{"formula": "cubic Fe2 Hf1 Ta1", "sg": "Fm-3m, #225", "xc": "DFT-r2SCAN", "Fermi-level DOS projected onto Hf 5d orbitals (per eV per Hf atom)": 0.45, "Fermi-level DOS projected onto Ta 5d orbitals (per eV per Ta atom)": 0.54, "Fermi-level DOS projected onto Fe 3d orbitals (per eV per Fe atom)": 0.47}
{"formula": "tetragonal Ag1 Fe4 Zr5", "sg": "P4/mmm, #123", "xc": "DFT-r2SCAN", "Fermi-level DOS projected onto Zr 4d orbitals (per eV per Zr atom)": 0.48, "Fermi-level DOS projected onto Fe 3d orbitals (per eV per Fe atom)": 0.45, "Fermi-level DOS projected onto Ag 4d orbitals (per eV per Ag atom)": 0.053}
{"formula": "Sc2Fe2Si2C", "sg": "C2/m", "xc": "DFT-r2SCAN", "Fermi-level DOS projected onto Sc 3d orbitals (per eV per Sc atom)": 0.42, "Fermi-level DOS projected onto Fe 3d orbitals (per eV per Fe atom)": 0.53, "Fermi-level DOS projected onto Si 3p orbitals (per eV per Si atom)": 0.14, "Fermi-level DOS projected onto C 2p orbitals (per eV per C atom)": 0.097}
{"formula": "orthorhombic La2 Pd1 Pt1 Zn4", "sg": "Amm2, #38", "xc": "DFT-r2SCAN", "Fermi-level DOS projected onto La 5d orbitals (per eV per La atom)": 0.81, "Fermi-level DOS projected onto La 4f orbitals (per eV per La atom)": 0.11, "Fermi-level DOS projected onto Pd 4d orbitals (per eV per Pd atom)": 0.12, "Fermi-level DOS projected onto Pt 5d orbitals (per eV per Pt atom)": 0.16, "Fermi-level DOS projected onto Zn 3d orbitals (per eV per Zn atom)": 0.008}
{"formula": "tetragonal Ag1 Pd9 V2", "sg": "P4/mmm, #123", "xc": "DFT-r2SCAN", "Fermi-level DOS projected onto V 3d orbitals (per eV per V atom)": 1.88, "Fermi-level DOS projected onto Pd 4d orbitals (per eV per Pd atom)": 0.72, "Fermi-level DOS projected onto Ag 4d orbitals (per eV per Ag atom)": 0.13}
{"formula": "cubic Mn2 Rh1 Zn1", "sg": "F-43m, #216", "xc": "DFT-r2SCAN", "Fermi-level DOS projected onto Mn 3d orbitals (per eV per Mn atom)": 0.44, "Fermi-level DOS projected onto Rh 4d orbitals (per eV per Rh atom)": 0.31, "Fermi-level DOS projected onto Zn 3d orbitals (per eV per Zn atom)": 0.009}
{"formula": "trigonal Ga1 In1 La1", "sg": "P3m1, #156", "xc": "DFT-r2SCAN", "Fermi-level DOS projected onto La 5d orbitals (per eV per La atom)": 0.90, "Fermi-level DOS projected onto La 4f orbitals (per eV per La atom)": 0.064, "Fermi-level DOS projected onto In 5s orbitals (per eV per In atom)": 0.011, "Fermi-level DOS projected onto In 5p orbitals (per eV per In atom)": 0.23, "Fermi-level DOS projected onto Ga 4s orbitals (per eV per Ga atom)": 0.013, "Fermi-level DOS projected onto Ga 4p orbitals (per eV per Ga atom)": 0.21}
{"formula": "monoclinic Ce2 Pa1 Rb3 Se6", "sg": "C2/m, #12", "xc": "r²SCAN+rVV10", "Fermi-level DOS projected onto Ce 5d orbitals (per eV per Ce atom)": 0.52, "Fermi-level DOS projected onto Ce 4f orbitals (per eV per Ce atom)": 1.20, "Fermi-level DOS projected onto Pa 6d orbitals (per eV per Pa atom)": 0.52, "Fermi-level DOS projected onto Pa 5f orbitals (per eV per Pa atom)": 1.98, "Fermi-level DOS projected onto Se 4p orbitals (per eV per Se atom)": 0.035}